Computed values

HfAu$_{4}$ in Fmmm by SOGGA => cell volume (20 atoms) 348.4 Å³
MgCdBr4 in C2/m by DFT-HSE06 => unit cell volume (12 atoms) 393.4 Å³, volume per atom 32.78 Å³
Sn2Ge3Si3 in P3m1 by DFT-PBE => cell volume V 202.1 Å³, number of formula units Z 1
BaAuAs in Cmcm by MACE-MPA-0 (machine-learned potential) => volume of the conventional unit cell (12 atoms) 337.9 Å³
ReCr$_{2}$O$_{6}$ in P4$_{2}$/mnm by DFT-PBEsol => conventional cell volume (18 atoms) 180.9 Å³
Ca$_{5}$Pd$_{2}$Bi in I4/mcm by DFT-r2SCAN => volume of the conventional unit cell 913.9 Å³, number of atoms in the cell 32
hexagonal HfB$_{2}$ by HISS => volume of the unit cell (3 atoms) 29.32 Å³
NaCdPbSb in F$\bar{4}$3m by vdW-DF3-opt2 => cell volume 450.3 Å³, number of formula units Z 4